Simulation summary

HSE06 gives Li3AgSr4As4 (No. 121) an alloy formation enthalpy from the P4/nmm parent compounds LiSrAs and AgSrAs of -5.861 meV atom⁻¹.